Computed values

Q: What does r2SCAN+U give for CaYTi2O6 (space group P21)?
A: The total magnetic moment is 1.0 μB per formula unit.

Q: What does r2SCAN give for Fe2GaMn (space group P4/nmm)?
A: The total magnetic moment is 8.7 μB per formula unit.

Q: What does r2SCAN give for AcBO3 (space group P21/m)?
A: The total magnetic moment is 0.00 μB per formula unit.

Q: What does r2SCAN give for Sc3Au4Zn2 (space group I4/mmm)?
A: The total magnetic moment is 0.00 μB per formula unit.

Q: What does r2SCANh give for Tl3AsO4 (space group I-42m)?
A: The total magnetic moment is 0.00 μB per formula unit.

Task: estimate the r2SCAN+U result for Ba4SrMo3O12 (space group Immm).
Answer: total magnetic moment 0.00 μB per formula unit

Task: estimate the r2SCAN+rVV10 result for Tl2HgS4 (space group I-42m).
Answer: total magnetic moment 0.00 μB per formula unit

Task: estimate the mBJ result for calcite-type nickel carbonate.
Answer: total magnetic moment 0.00 μB per formula unit

Q: What does r2SCAN give for Ir2Ru3V (space group P1)?
A: The total magnetic moment is 0.00 μB per formula unit.

Q: What does r2SCAN give for HgO42P12Tl23 (space group P1)?
A: The total magnetic moment is 0.00 μB per formula unit.

Task: estimate the r2SCAN+U result for K2NpO6Sn (space group Fm-3m).
Answer: total magnetic moment 0.00 μB per formula unit

Q: What does r2SCAN+rVV10 give for K2Sc3Te6 (space group C2/m)?
A: The total magnetic moment is 0.00 μB per formula unit.

Task: estimate the r2SCAN result for CsNa2 (space group Fd-3m).
Answer: total magnetic moment 0.00 μB per formula unit

Task: estimate the r2SCAN result for zircon-type thorium germanate.
Answer: total magnetic moment 0.00 μB per formula unit

Q: What does PBEsol give for CrP2W (space group P63/mmc)?
A: The total magnetic moment is 0.00 μB per formula unit.

Q: What does PBEsol give for LaMn12 (space group I4/mmm) (remark: doubtful; another spin order may be lower)?
A: The total magnetic moment is 2.95 μB per formula unit.

Task: estimate the SCAN result for CCrNTi (space group R3m) (remark: another spin order may be lower).
Answer: total magnetic moment 2.45 μB per formula unit

Task: estimate the r2SCAN result for Ac4AsTe3 (space group Cmmm).
Answer: total magnetic moment 0.00 μB per formula unit

Task: estimate the r2SCAN+U result for Mn5O8 (space group Imm2) (remark: the magnetic order is undecided).
Answer: total magnetic moment 9.00 μB per formula unit

Q: What does optPBE-vdW give for MgFeAlO4 (space group Imma) (remark: not the ground state)?
A: The total magnetic moment is 5.00 μB per formula unit.

Q: What does r2SCAN+rVV10 give for BiGeTe3 (space group R-3)?
A: The total magnetic moment is 0.00 μB per formula unit.

Task: estimate the r2SCAN result for AlAsO4 (space group P6222).
Answer: total magnetic moment 0.00 μB per formula unit

Q: What does PBE give for CrO6Ta3 (space group P6322)?
A: The total magnetic moment is 0.00 μB per formula unit.

Q: What does r2SCAN give for HfNbNi2Si4 (space group P4mm)?
A: The total magnetic moment is 1.27 μB per formula unit.

Task: estimate the r2SCAN result for Al3B8Mg (space group P6/mmm).
Answer: total magnetic moment 0.00 μB per formula unit

Task: estimate the HSE06 result for Tl4Cr2F2ICl5 (space group C2/m) (remark: another spin order may be lower).
Answer: total magnetic moment 8.00 μB per formula unit

Q: What does PBE0 give for MnPd (space group Pm-3m) (remark: in its own antiferromagnetic order)?
A: The total magnetic moment is 0.00 μB per formula unit.

Q: What does AM05 give for Ru5Ni3 (space group Im-3m)?
A: The total magnetic moment is 0.45 μB per formula unit.

Task: estimate the r2SCAN result for NaZnSnAs (space group P212121).
Answer: total magnetic moment 0.00 μB per formula unit

Task: estimate the r2SCAN+rVV10 result for Br2FRu (space group Immm).
Answer: total magnetic moment 1.0 μB per formula unit

Task: estimate the rev-vdW-DF2 result for AgCl2Cs (space group P4/nmm).
Answer: total magnetic moment 0.00 μB per formula unit

Q: What does r2SCAN give for BeAlPTe (space group R3m)?
A: The total magnetic moment is 0.00 μB per formula unit.